Simulation summary

orthorhombic Ba6MgGa2 (Immm)
functional: DFT-r2SCAN
volume of the conventional unit cell: 1670 Å³
number of formula units Z: 4
volume per atom: 46.38 Å³

tetragonal SrNiSn3 (I4mm)
functional: DFT-r2SCAN
unit cell volume (10 atoms): 245.8 Å³

orthorhombic AgCuAl2Se4 (Amm2)
functional: DFT-PBEsol
remark: doubtful: it relaxed to a cell whose proportions differ from the given one's by over 8%
unit-cell volume: 362.1 Å³
number of formula units Z: 2
volume per atom: 22.63 Å³

cubic Hg4TeSe3 (P-43m)
functional: DFT-PBE
unit-cell volume: 258.2 Å³
number of formula units Z: 1
volume per atom: 32.27 Å³

trigonal GeSi3O8 (P312)
functional: rigid-ion Morse (force field)
unit cell volume: 422.9 Å³
number of formula units Z: 2

monoclinic WTeMoO9 (P2/m)
functional: DFT-PBEsol
cell volume (12 atoms): 177.8 Å³

corundum-type Ti2O3 (R-3c)
functional: DFT-PBEsol
unit cell volume (hexagonal axes): 306.0 Å³
number of atoms in the cell: 30
volume per atom: 10.20 Å³

hexagonal SrAuSi (P-6m2)
functional: DFT-r2SCAN
unit cell volume (Z = 1): 73.59 Å³

monoclinic Si3As2S3 (C2)
functional: r²SCAN+rVV10
volume of the unit cell: 346.9 Å³
number of formula units Z: 2
volume per atom: 21.68 Å³

monoclinic In3GaP3Sb (Pm)
functional: vdW-DF-C09
unit cell volume: 214.2 Å³
number of formula units Z: 1

cubic Mg4SnGeO8 (F-43m)
functional: rigid-ion Morse (force field)
volume of the unit cell (56 atoms): 618.0 Å³

monoclinic AgNb3O8 (C2/c)
functional: r²SCAN+D3(BJ)
cell volume: 595.7 Å³
number of atoms in the cell: 48
volume per atom: 12.41 Å³

Cs2Au4SbP (I-4m2)
functional: DFT-HSE06
unit cell volume: 667.2 Å³
number of atoms in the cell: 16
volume per atom: 41.70 Å³

orthorhombic Na2CdGeO4 (Pmn2_1)
functional: DFT-r2SCAN
cell volume: 230.9 Å³
number of atoms in the cell: 16
volume per atom: 14.43 Å³

tetragonal NiPt5Co2 (I4/mmm)
functional: PET-OMat-S (machine-learned potential)
unit cell volume: 225.0 Å³
number of atoms in the cell: 16

Al4SbAs3 (P-43m)
functional: PET-OMAD-S (machine-learned potential)
unit cell volume: 195.0 Å³
number of atoms in the cell: 8

cubic CeSn3 (Pm-3m)
functional: DFT-r2SCAN
volume of the unit cell (Z = 1): 103.4 Å³
volume per atom: 25.85 Å³

Fr2TlInCl6 (Fm-3m)
functional: DFT-PBEsol
conventional cell volume (40 atoms): 1330 Å³

orthorhombic LiAg3Bi4Zr2O8Se4 (C222)
functional: DFT-PBEsol
conventional cell volume (Z = 2): 704.0 Å³

orthorhombic SrPdFeGe2 (F222)
functional: DFT-r2SCAN
remark: doubtful
volume of the conventional unit cell (20 atoms): 387.0 Å³
volume per atom: 19.35 Å³

tetragonal YHfRu2 (P4/mmm)
functional: HSEsol
unit cell volume (Z = 1): 70.25 Å³
volume per atom: 17.56 Å³

rhombohedral Ba15CaHf4Ti12O48 (R3m)
functional: DFT-HSE06
unit cell volume (hexagonal axes): 3185 Å³
number of atoms in the cell: 240

fcc Au
functional: rev-vdW-DF2
conventional cell volume (4 atoms): 70.05 Å³

trigonal GaAlP2 (P3m1)
functional: DFT-PBE
conventional cell volume: 84.48 Å³
number of formula units Z: 1

orthorhombic KMgAl2P3 (Ama2)
functional: DFT-r2SCAN
unit-cell volume: 655.8 Å³
number of atoms in the cell: 28

tetragonal YScIn2N4 (P4/mmm)
functional: MS-PBEl
cell volume: 105.3 Å³
number of atoms in the cell: 8

triclinic In2NbO3 (P1)
functional: DFT-r2SCAN
unit cell volume: 992.4 Å³
number of formula units Z: 10

monoclinic Cr5Te8
functional: AM05
unit cell volume (Z = 2): 623.6 Å³
volume per atom: 23.98 Å³

rhombohedral PdTe (R3m)
functional: DFT-r2SCAN
unit cell volume (hexagonal axes, 18 atoms): 414.4 Å³

monoclinic Rb4NiO4 (C2/m)
functional: PET-OMat-S (machine-learned potential)
volume of the conventional unit cell (18 atoms): 388.1 Å³

TlI3 (Pnma)
functional: DFT-r2SCAN
volume of the unit cell: 669.0 Å³
number of atoms in the cell: 16

Heusler Rh2MnSn (Fm-3m)
functional: vdW-DF3-opt2
unit cell volume (16 atoms): 242.2 Å³
volume per atom: 15.14 Å³